HSE06 + spin-orbit coupling gives tetragonal Bi2Cu2O2SeS (#99) a undoped conductivity over relaxation time (a, 600 K) of 0.0034 ×10¹⁸ per Ω m s, a undoped conductivity over relaxation time (a, 900 K) of 0.098 ×10¹⁸ per Ω m s, a undoped conductivity over relaxation time (c, 600 K) of 0.0010 ×10¹⁸ per Ω m s and a undoped conductivity over relaxation time (c, 900 K) of 0.022 ×10¹⁸ per Ω m s.
r²SCAN + spin-orbit coupling predicts that AuO (C2/c) (remark: The undoped crystal's own electrons and holes change the coefficient by 10 μV/K or more up to 10²⁰ per cm³ at 300 K, up to 10²¹ at 600 K and up to 10²¹ at 900 K, and the second set's often at heavier doping and lower temperature too. Those values, of which some even have their sign reversed, hang on the overlap, and on giving electrons and holes the same relaxation time. r2SCAN can close a real gap. HSE06 gives these bands a gap of 0.08 eV) has a undoped conductivity over relaxation time (third, 300 K) of 8.1 ×10¹⁸ per Ω m s, a undoped conductivity over relaxation time (third, 600 K) of 9.7 ×10¹⁸ per Ω m s and a undoped conductivity over relaxation time (third, 900 K) of 11 ×10¹⁸ per Ω m s.
HSE06 + spin-orbit coupling predicts that Cu3AsSeS3 (Cm) has a undoped conductivity over relaxation time (best conducting, 300 K) of 0.00080 ×10¹⁸ per Ω m s, a undoped conductivity over relaxation time (best conducting, 600 K) of 0.11 ×10¹⁸ per Ω m s, a undoped conductivity over relaxation time (best conducting, 900 K) of 0.81 ×10¹⁸ per Ω m s, a undoped conductivity over relaxation time (second, 300 K) of 0.00067 ×10¹⁸ per Ω m s, a undoped conductivity over relaxation time (second, 600 K) of 0.11 ×10¹⁸ per Ω m s and a undoped conductivity over relaxation time (second, 900 K) of 0.78 ×10¹⁸ per Ω m s.
r²SCAN + spin-orbit coupling gives orthorhombic BaBi2O5 (#63) (remark: The undoped crystal's own electrons and holes change the coefficient by 10 μV/K or more up to 10²⁰ per cm³ at 300 K, up to 10²¹ at 600 K and up to 10²¹ at 900 K, and the second set's often at heavier doping and lower temperature too. Those values, of which some even have their sign reversed, hang on the overlap, and on giving electrons and holes the same relaxation time. r2SCAN can close a real gap. HSE06 gives these bands no gap) a undoped conductivity over relaxation time (c, 300 K) of 15 ×10¹⁸ per Ω m s, a undoped conductivity over relaxation time (c, 600 K) of 26 ×10¹⁸ per Ω m s and a undoped conductivity over relaxation time (c, 900 K) of 37 ×10¹⁸ per Ω m s.
HSE06 + spin-orbit coupling gives hexagonal tungsten sulfide selenide (#187) a undoped conductivity over relaxation time (a, 600 K) of 0.00087 ×10¹⁸ per Ω m s and a undoped conductivity over relaxation time (a, 900 K) of 0.033 ×10¹⁸ per Ω m s.
r²SCAN + spin-orbit coupling predicts that hexagonal TmAuGe (#186) (remark: The undoped crystal's own electrons and holes change the coefficient by 10 μV/K or more up to 10²⁰ per cm³ at 300 K, up to 10²⁰ at 600 K and up to 10²⁰ at 900 K, and the second set's often at heavier doping and lower temperature too. Those values, of which some even have their sign reversed, hang on the overlap, and on giving electrons and holes the same relaxation time. r2SCAN can close a real gap) has a undoped conductivity over relaxation time (a, 300 K) of 34 ×10¹⁸ per Ω m s, a undoped conductivity over relaxation time (a, 600 K) of 39 ×10¹⁸ per Ω m s, a undoped conductivity over relaxation time (a, 900 K) of 45 ×10¹⁸ per Ω m s, a undoped conductivity over relaxation time (c, 300 K) of 13 ×10¹⁸ per Ω m s, a undoped conductivity over relaxation time (c, 600 K) of 16 ×10¹⁸ per Ω m s and a undoped conductivity over relaxation time (c, 900 K) of 21 ×10¹⁸ per Ω m s.
r²SCAN + spin-orbit coupling predicts that Ba2Sn (Pnma) (remark: The undoped crystal's own electrons and holes change the coefficient by 10 μV/K or more up to 10¹⁹ per cm³ at 600 K and up to 10²⁰ at 900 K, and the second set's often at heavier doping and lower temperature too. Those values, of which some even have their sign reversed, hang on the gap, and on giving electrons and holes the same relaxation time. r2SCAN usually makes a gap too narrow. HSE06 gives these bands a gap of 0.38 eV) has a undoped conductivity over relaxation time (c, 300 K) of 0.0043 ×10¹⁸ per Ω m s, a undoped conductivity over relaxation time (c, 600 K) of 0.14 ×10¹⁸ per Ω m s and a undoped conductivity over relaxation time (c, 900 K) of 0.64 ×10¹⁸ per Ω m s.
HSE06 + spin-orbit coupling gives hexagonal LuPdAs (#189) a undoped conductivity over relaxation time (300 K) of 39 ×10¹⁸ per Ω m s, a undoped conductivity over relaxation time (600 K) of 43 ×10¹⁸ per Ω m s and a undoped conductivity over relaxation time (900 K) of 49 ×10¹⁸ per Ω m s.
r²SCAN + spin-orbit coupling gives kermesite (antimony oxysulfide) a undoped conductivity over relaxation time (best conducting, 900 K) of 0.0032 ×10¹⁸ per Ω m s, a undoped conductivity over relaxation time (second, 900 K) of 0.00062 ×10¹⁸ per Ω m s and a undoped conductivity over relaxation time (third, 900 K) of 9.8e-05 ×10¹⁸ per Ω m s.
r²SCAN + spin-orbit coupling predicts that orthorhombic AgGaTeSe (#24) (remark: The undoped crystal's own electrons and holes change the coefficient by 10 μV/K or more up to 10¹⁸ per cm³ at 900 K, and the second set's often at heavier doping and lower temperature too. Those values hang on the gap, and on giving electrons and holes the same relaxation time. r2SCAN usually makes a gap too narrow. HSE06 gives these bands a gap of 1.18 eV) has a undoped conductivity over relaxation time (a, 600 K) of 0.0031 ×10¹⁸ per Ω m s, a undoped conductivity over relaxation time (a, 900 K) of 0.061 ×10¹⁸ per Ω m s, a undoped conductivity over relaxation time (b, 600 K) of 0.0026 ×10¹⁸ per Ω m s, a undoped conductivity over relaxation time (b, 900 K) of 0.053 ×10¹⁸ per Ω m s, a undoped conductivity over relaxation time (c, 600 K) of 0.0032 ×10¹⁸ per Ω m s and a undoped conductivity over relaxation time (c, 900 K) of 0.063 ×10¹⁸ per Ω m s.
r²SCAN + spin-orbit coupling predicts that orthorhombic barium ditelluride (#62) (remark: The undoped crystal's own electrons and holes change the coefficient by 10 μV/K or more up to 10¹⁸ per cm³ at 600 K and up to 10¹⁹ at 900 K, and the second set's often at heavier doping and lower temperature too. Those values, of which some even have their sign reversed, hang on the gap, and on giving electrons and holes the same relaxation time. r2SCAN usually makes a gap too narrow. HSE06 gives these bands a gap of 0.76 eV) has a undoped conductivity over relaxation time (a, 300 K) of 3.6e-05 ×10¹⁸ per Ω m s, a undoped conductivity over relaxation time (a, 600 K) of 0.026 ×10¹⁸ per Ω m s, a undoped conductivity over relaxation time (a, 900 K) of 0.25 ×10¹⁸ per Ω m s, a undoped conductivity over relaxation time (b, 300 K) of 0.00012 ×10¹⁸ per Ω m s, a undoped conductivity over relaxation time (b, 600 K) of 0.084 ×10¹⁸ per Ω m s and a undoped conductivity over relaxation time (b, 900 K) of 0.88 ×10¹⁸ per Ω m s.
HSE06 + spin-orbit coupling gives cinnabar-type mercury(II) selenide a undoped conductivity over relaxation time (a, 900 K) of 0.0015 ×10¹⁸ per Ω m s and a undoped conductivity over relaxation time (c, 900 K) of 0.0019 ×10¹⁸ per Ω m s.